## tetragonal cadmium tin arsenide (100) on orthorhombic Ba₂PdF₆(100)
r2SCAN+rVV10 with HSE06 band edges results
band offset VBM(CdSnAs₂) − VBM(Ba₂PdF₆): 2.00 eV
band offset CBM(CdSnAs₂) − CBM(Ba₂PdF₆): -1.84 eV

## RbAg₂TeCl₈ (P1̄, triclinic)
r2SCAN+rVV10 results
hull distance: 80 meV atom⁻¹
energy of cohesion: 2.62 eV per atom
crystal density: 3.68 g/cm³
ΔH_f (incl. SOC): -0.936 eV per atom

## CuInSiS₄ (I4̄, tetragonal)
r2SCANh results
calculated VBM–CBM gap: 2.62 eV

## Ba₂UTiS₆ (C2/m, monoclinic)
r2SCAN+rVV10 results
DOS(E_F) (with SOC): 0.40 per eV per atom

## C₁₆H₁₂N₂S₂ (P2₁/m, monoclinic)
r2SCAN+rVV10 shifted to the HSE06 gap results
calculated optical absorption onset relative to E_g: 0.00 eV
E_onset (direct absorption, α = 10/μm): 2.61 eV
589 nm absorption coefficient due to k-conserving transitions: 0.00 per μm
photovoltaic efficiency limit of a 0.5 μm film from direct optical transitions: 13.2 %

## hexagonal aluminum nitride (112̄0) on cubic silicon(110)
r2SCAN+rVV10 results
remark: this method missed its lab check
band offset VBM(AlN) − VBM(Si): -2.42 eV
band offset CBM(AlN) − CBM(Si): 1.76 eV
measured: the interface of Si with AlN: valence band offset 2.8 eV (in size, film, XPS), conduction band offset 2.3 eV (AlN's edge is the higher, film, evaluated from XPS band alignment)

## BiRuO4 (P1)
HSE06 results
highest magnetic moment on any atom: 1.40 μ_B
volume magnetization μ_0M: 0.00 T
energy of the lowest non-ferromagnetic order relative to the ferromagnetic state: -242 meV per magnetic atom

## AgZnGaF₆ (P3̄1c, trigonal)
r2SCAN results
u_rms,∥c(F, 298 K): 0.153 Å
square root of the mean-square displacement (MSD) of F along an axis normal to c at 298 K: 0.133 Å

## BiInTe₃ (P2₁/m, monoclinic)
HSE06 + SOC results
σ/τ (undoped, best-conducting axis, 300 K): 0.030 ×10¹⁸ per Ω m s
σ/τ (undoped, best-conducting axis, 600 K): 0.90 ×10¹⁸ per Ω m s
σ/τ (undoped, best-conducting axis, 900 K): 3.3 ×10¹⁸ per Ω m s
undoped σ/τ along the second-best conducting axis at 300 K: 0.026 ×10¹⁸ per Ω m s
undoped σ/τ along the second-best conducting axis at 600 K: 0.75 ×10¹⁸ per Ω m s
undoped σ/τ along the second-best conducting axis at 900 K: 2.6 ×10¹⁸ per Ω m s

## SrMg₂Sb₂ (P3̄m1, trigonal)
r2SCAN+rVV10 results
shortest Mg–Sb distance: 2.86 Å
shortest Sr–Sb distance: 3.38 Å

## KNa₂O(OH) (I4mm, tetragonal), Oᵢ center
DD-RSH-CAM results
remark: further charges may be stable
(0/-2) thermodynamic transition level above the valence band edge: 4.32 eV
(0/-2) thermodynamic transition level below the conduction band edge: 1.82 eV

## BaMgZn₂ (Pnma, orthorhombic)
r2SCAN results
Zn–Zn nearest-neighbor distance: 2.49 Å
shortest Mg–Zn distance: 2.85 Å
shortest Ba–Zn distance: 3.48 Å